Formula & Space group & experiment & Theory & B0 [GPa] \\
\hline
Cd2AlSbO6 & P21/c & - & r2SCAN & 201 \\
γ-uranic oxide & I41/amd & - & r2SCAN & 82 \\
LaScCo4B4 & P4/mmm & - & r2SCAN & 168 \\
Sc3PtGa3Ge2 & P-62m & - & r2SCAN & 106 \\
Rb2TiSe2S & P-1 & - & r2SCAN+rVV10 & 18 \\
Y2Pd4Ga3Ge & P-4m2 & - & r2SCAN & 118 \\
Ca5Cu2 & C2/c & - & r2SCAN & 27 \\
La2NiPt6B & R-3m & - & r2SCAN & 156 \\
LaMn3 & Pm & - & r2SCAN & 45 \\
Mn2GeO6 & P-31m & - & r2SCAN & 257 \\
Au4SnIn & Cmmm & - & PET-OMat-S (machine-learned potential) & 81 \\
antifluorite dilithium oxide & - & bulk modulus 90 GPa (anti-fluorite) & r2SCANh & 90 \\